Task: estimate the hybrid DFT (HSE06) result for Ba2BiBr in R-3m.
Answer: volume per atom 43.9 Å³ per atom

Q: What does r2SCAN+rVV10 with HSE06 band edges give for interstitial H in Na3SiSe4 in P21/c?
A: The unpaired-spin count for q = +1 is 0.00, the unpaired-spin count for q = 0 is 1 and the unpaired-spin count for q = -1 is 0.00.

Task: estimate the DFT (r2SCAN) result for Y3Ag2Si4 in C2/m.
Answer: G 57.1 GPa, tensile modulus 143 GPa, Poisson's ratio σ 0.25, density ρ 5.44 g cm⁻³, modulus of hydrostatic compression 91.9 GPa and universal elastic anisotropy index 0.25

Task: estimate the DFT (r2SCAN) result for a random alloy of In1.25Lu0.75O3 in Ia-3.
Answer: average nearest-neighbor distance d(In–O) 2.20 Å and average nearest-neighbor distance d(Lu–O) 2.22 Å

Q: What does PBE0 give for a pair made of Ca substituting for Hf and Ca substituting for Hf in monoclinic HfO2 (remark: the host may rearrange around Ca_Hf–Ca_Hf(-1); the host may rearrange around Ca_Hf–Ca_Hf(-2))?
A: The E(2-/-) - E_VBM is 1.48 eV.

Q: What does r2SCAN shifted to the HSE06 gap + spin-orbit coupling give for Pb5Ga3F19 in I4cm?
A: The absorption threshold for vertical transitions at α = 1 μm⁻¹ is 5.92 eV, the calculated absorption threshold measured from the band-gap energy is 0.13 eV, the absorption threshold for vertical transitions at α = 10 μm⁻¹ is 6.39 eV, the optical absorption coefficient for vertical transitions at a wavelength of 589 nm is 0.00 per μm and the theoretical maximum power conversion efficiency of a 0.5 μm thick solar cell from direct absorption is 0.0 %.

Task: estimate the r2SCAN + spin-orbit coupling result for electrons in Ca2ZrTiGe2O10 in P-1.
Answer: thermopower at 600 K for a doping level of 1e+18 cm⁻³ -755 μV K⁻¹, thermopower at 600 K for a doping level of 1e+19 cm⁻³ -557 μV K⁻¹, thermopower at 600 K for a doping level of 1e+20 cm⁻³ -358 μV K⁻¹ and thermopower at 600 K for a doping level of 1e+21 cm⁻³ -155 μV K⁻¹

Task: estimate the hybrid DFT (HSE06) result for Rh substituting for Mg in chalcopyrite MgSiAs2 (1 in 16) (remark: doubtful: it includes the strain energy of another functional's geometry).
Answer: substitutional energy 1.74 eV

Task: estimate the r2SCAN+DMFT at 600 K with U = 4.3 eV, J = 0.62 eV and a fixed double counting result for LaFe4Sb12 in Im-3 (u: 4.3, j: 0.62, double counting: fixed, bands: r2scan, kelvin: 600).
Answer: percentage of magnetic-ion-derived states at the poorer edge of the DMFT gap E_g, reported as 0 if E_g is zero or set by a wide band 0.00 %

Task: estimate the DFT (r2SCAN) result for Hf8C4N in R-3m.
Answer: average interband dielectric loss factor ε″ over the 800–2500 nm band 28

Task: estimate the r2SCAN+rVV10 result for La6GeSe5 in C2/m.
Answer: B_0 72 GPa

Task: estimate the DFT (r2SCAN) result for VCr in Pm-3m.
Answer: d(log moment)/d(log volume) 4.12 and modulus of hydrostatic compression 135 GPa